monoclinic Sn2Zn2Sb3P [C2, no. 5], (001) facet, a half layer of Sb termination above Zn, from the bulk band edges by hybrid DFT (HSE06) => surface ionization potential (IP) 4.4 eV
orthorhombic Ga3AuHf4 [Pmm2, no. 25] by DFT (r2SCAN) => average QTAIM charge of Hf 1.48 e, average QTAIM charge of Au -2.03 e, average QTAIM charge of Ga -1.30 e
tetragonal AgBSiO4 [I-4, no. 82] by DFT (PBEsol) => E_form -2.1 eV atom⁻¹
TiSn7O16 [Immm], F on O's site, site 8l at 0 0.19 0.12 by r²SCAN with HSE06 band edges (remark: further charges may be stable) => number of unpaired electrons per defect of charge +1 0.00, number of unpaired electrons per defect of charge 0 1
PbFCl-type CaHBr(001) grown on perovskite GdGaO3(001) by r²SCAN+rVV10 => work of separation 0.382 J/m², shortest interatomic distance across the interface 3.08 Å, interface dipole -0.583 eV
Ba2SiS4 [Ama2] by r²SCAN+rVV10 => bulk modulus B 37 GPa
trigonal Mg2Na14Te9 [P-3, no. 147], V(Te), site 1a at 0 0 0 by r²SCAN+rVV10 with HSE06 band edges (remark: further charges may be stable) => zero-phonon line for hole capture in charge state +1 1.55 eV, Franck–Condon shift for hole capture at charge +1 0.69 eV, average vibrational quantum for hole capture by a center of charge +1 16 meV, lower limit on the Huang–Rhys factor for hole capture by a center of charge +1 43.2, classical barrier height E_b for nonradiative h⁺ capture at q = +1 0.27 eV, luminescence peak if a centre of charge +1 captures a hole radiatively 0.86 eV
monoclinic HfU2K3S6 [C2/m, no. 12] by DFT (r2SCAN) => Fermi-level DOS projected onto U 6d orbitals (per eV per U atom) 0.77, Fermi-level DOS projected onto U 5f orbitals (per eV per U atom) 0.25, Fermi-level DOS projected onto Hf 5d orbitals (per eV per Hf atom) 1.17, Fermi-level DOS projected onto S 3p orbitals (per eV per S atom) 0.076